DFT results

[HSE06+BSE] BrCl [Cmcm], (100) biaxial strain, ε = -1%: Eb^exc of the direct-exciton ground state = 1.629 eV, E_opt (first bright exciton) = 2.712 eV
[r²SCAN+SOC] Ge2WZr [P-6m2], in the unit cell of WTiGe2: ⟨vF⟩ = 4.070 10⁵ m/s
[r²SCAN+rVV10] AcCs2ScTe4 [P2/m]: volume = 40.7 Å^3/atom
[DFT-HSE06] β-Ga2O3, C-Si pair (C_O–Si_Ga) (remark: C_O–Si_Ga(+5) may not be converged; C_O(+5) may not be converged): binding energy Eb (Fermi level at the host's own trapped hole's level, positive means attraction) = -1.18 eV